Computed values

Compound	Space group	Theory	Result
NiIn2	I4/mcm	PBE	volume of the unit cell 229.9 Å³; number of atoms in the cell 12
Ba2HgO3	R-3m	r²SCAN	volume of the unit cell (hexagonal axes, 18 atoms) 409.0 Å³; volume per atom 22.72 Å³